First-principles data

mTASK gives Mg3Al2P4 (C2/c, monoclinic) an energy at which optical absorption first reaches 10 per micrometre of 4.183 eV, a reflectance at 589 nm of 19.85 %, a refractive index at 589 nm of 2.607, an optical extinction coefficient at a wavelength of 589 nm of 0.000, a refractive index at 193 nm of 2.682 and an optical extinction coefficient at a wavelength of 193 nm of 2.556.